DFT results

SrPt2Al [R-3m]
functional: DFT-r2SCAN
E_hull: 6 meV per atom
atomisation energy per atom: 5.24 eV per atom
density of states at the Fermi level: 0.39 per eV per atom
unenhanced Sommerfeld coefficient γ: 3.72 mJ/(mol K²)
ρ_calc: 10.96 g/cm³
formation enthalpy with spin-orbit coupling: -1.021 eV per atom

Na9Sn4 [P63/mmc]
functional: DFT-r2SCAN
E_hull: 0.0 meV per atom
atomisation energy per atom: 1.99 eV per atom
density of states at the Fermi level: 0.30 per eV per atom
unenhanced Sommerfeld coefficient γ: 9.1 mJ/(mol K²)
ρ_calc: 3.12 g/cm³
formation enthalpy with spin-orbit coupling: -0.248 eV per atom

SrCuSi2 [P21/m]
functional: DFT-r2SCAN
E_hull: 57 meV per atom
atomisation energy per atom: 4.14 eV per atom
density of states at the Fermi level: 0.25 per eV per atom
unenhanced Sommerfeld coefficient γ: 2.36 mJ/(mol K²)
ρ_calc: 4.47 g/cm³

Y3Mg7Cu2 [R-3m]
functional: DFT-r2SCAN
E_hull: 72 meV per atom
atomisation energy per atom: 2.75 eV per atom
density of states at the Fermi level: 0.82 per eV per atom
unenhanced Sommerfeld coefficient γ: 23.2 mJ/(mol K²)
ρ_calc: 3.39 g/cm³

Sc4RuPd [P4/mmm]
functional: DFT-r2SCAN
E_hull: 72 meV per atom
atomisation energy per atom: 4.93 eV per atom
density of states at the Fermi level: 0.80 per eV per atom
unenhanced Sommerfeld coefficient γ: 11.28 mJ/(mol K²)
ρ_calc: 5.43 g/cm³

LaPtGe3 [P2/m]
functional: DFT-r2SCAN
E_hull: 54 meV per atom
atomisation energy per atom: 5.00 eV per atom
density of states at the Fermi level: 0.29 per eV per atom
unenhanced Sommerfeld coefficient γ: 3.45 mJ/(mol K²)
ρ_calc: 8.72 g/cm³
formation enthalpy with spin-orbit coupling: -0.747 eV per atom

BaSrCa4 [P2/m]
functional: DFT-r2SCAN
E_hull: 41 meV per atom
atomisation energy per atom: 2.00 eV per atom
density of states at the Fermi level: 0.83 per eV per atom
unenhanced Sommerfeld coefficient γ: 11.82 mJ/(mol K²)
ρ_calc: 2.19 g/cm³

Ti4Nb3Sn [P4/mmm]
functional: DFT-r2SCAN
E_hull: 49 meV per atom
atomisation energy per atom: 5.29 eV per atom
density of states at the Fermi level: 0.78 per eV per atom
unenhanced Sommerfeld coefficient γ: 14.72 mJ/(mol K²)
ρ_calc: 6.84 g/cm³
formation enthalpy with spin-orbit coupling: -0.130 eV per atom

LaNiCuSi2 [I-4m2]
functional: DFT-r2SCAN
E_hull: 15 meV per atom
atomisation energy per atom: 5.05 eV per atom
density of states at the Fermi level: 0.42 per eV per atom
unenhanced Sommerfeld coefficient γ: 4.90 mJ/(mol K²)
ρ_calc: 6.35 g/cm³

CaYbAsCl [R3m]
functional: r2SCAN+rVV10
E_hull: 57 meV per atom
atomisation energy per atom: 4.12 eV per atom
density of states at the Fermi level: 0.38 per eV per atom
unenhanced Sommerfeld coefficient γ: 3.56 mJ/(mol K²)
ρ_calc: 5.36 g/cm³
formation enthalpy with spin-orbit coupling: -1.904 eV per atom

LiGdCu2As2 [P-3m1]
functional: DFT-r2SCAN
E_hull: 0.0 meV per atom
atomisation energy per atom: 4.00 eV per atom
density of states at the Fermi level: 0.04 per eV per atom
unenhanced Sommerfeld coefficient γ: 0.60 mJ/(mol K²)
ρ_calc: 7.37 g/cm³

Ba2Au2In3 [C2/m]
functional: DFT-r2SCAN
E_hull: 90 meV per atom
atomisation energy per atom: 3.19 eV per atom
density of states at the Fermi level: 0.57 per eV per atom
unenhanced Sommerfeld coefficient γ: 9.38 mJ/(mol K²)
ρ_calc: 8.30 g/cm³
formation enthalpy with spin-orbit coupling: -0.608 eV per atom